We ran HSE06 with spin–orbit coupling on holes in Lu2O2S (P-3m1) and found that its Seebeck coefficient at 300 K (doping 1e+18 per cm³) is 550 μV/K, its Seebeck coefficient at 300 K (doping 1e+19 per cm³) is 355 μV/K, its Seebeck coefficient at 300 K (doping 1e+20 per cm³) is 177 μV/K and its Seebeck coefficient at 300 K (doping 1e+21 per cm³) is 61 μV/K.

We ran r²SCAN with spin–orbit coupling on positive charge carriers (holes) in strontium magnesium tungstate (Sr₂MgWO₆) (Fm-3m) and found that its Seebeck coefficient at 300 K (doping 1e+18 per cm³) is 726 μV/K, its Seebeck coefficient at 300 K (doping 1e+19 per cm³) is 528 μV/K, its Seebeck coefficient at 300 K (doping 1e+20 per cm³) is 332 μV/K and its Seebeck coefficient at 300 K (doping 1e+21 per cm³) is 154 μV/K.

When electron carriers in copper cadmium aluminum sulfide (CuCdAlS₃) (Cm) is calculated with r²SCAN with spin–orbit coupling, the Seebeck coefficient at 300 K (doping 1e+18 per cm³) is -296 μV/K, the Seebeck coefficient at 300 K (doping 1e+19 per cm³) is -123 μV/K and the Seebeck coefficient at 300 K (doping 1e+20 per cm³) is -34 μV/K.

When electrons in CuSi2P3 (Imm2) is calculated with HSE06 with spin–orbit coupling, the Seebeck coefficient at 300 K (doping 1e+18 per cm³) is -450 μV/K, the Seebeck coefficient at 300 K (doping 1e+19 per cm³) is -268 μV/K, the Seebeck coefficient at 300 K (doping 1e+20 per cm³) is -101 μV/K and the Seebeck coefficient at 300 K (doping 1e+21 per cm³) is -42 μV/K.

When electron carriers in yttrium iridium oxide (Y₃IrO₆) (R-3) is calculated with HSE06 with spin–orbit coupling (remark: The electrons are so heavy that they may hop rather than move in bands, which the calculation assumes), the Seebeck coefficient at 300 K (doping 1e+18 per cm³) is -757 μV/K, the Seebeck coefficient at 300 K (doping 1e+19 per cm³) is -559 μV/K, the Seebeck coefficient at 300 K (doping 1e+20 per cm³) is -360 μV/K and the Seebeck coefficient at 300 K (doping 1e+21 per cm³) is -162 μV/K.

We ran HSE06 with spin–orbit coupling on positive charge carriers (holes) in silver arsenide (Ag₂As₃) (C2/m) and found that its Seebeck coefficient at 300 K (doping 1e+18 per cm³) is 587 μV/K, its Seebeck coefficient at 300 K (doping 1e+19 per cm³) is 390 μV/K, its Seebeck coefficient at 300 K (doping 1e+20 per cm³) is 197 μV/K and its Seebeck coefficient at 300 K (doping 1e+21 per cm³) is 53 μV/K.

We ran HSE06 with spin–orbit coupling on electron carriers in BaSrSe₂O₆ (R-3) and found that its Seebeck coefficient at 300 K (doping 1e+18 per cm³) is -722 μV/K, its Seebeck coefficient at 300 K (doping 1e+19 per cm³) is -524 μV/K, its Seebeck coefficient at 300 K (doping 1e+20 per cm³) is -326 μV/K and its Seebeck coefficient at 300 K (doping 1e+21 per cm³) is -132 μV/K.

We ran HSE06 with spin–orbit coupling on positive charge carriers (holes) in zinc dichloride (ZnCl₂) (P4₂/nmc) and found that its Seebeck coefficient at 300 K (doping 1e+18 per cm³) is 663 μV/K, its Seebeck coefficient at 300 K (doping 1e+19 per cm³) is 466 μV/K, its Seebeck coefficient at 300 K (doping 1e+20 per cm³) is 278 μV/K and its Seebeck coefficient at 300 K (doping 1e+21 per cm³) is 126 μV/K.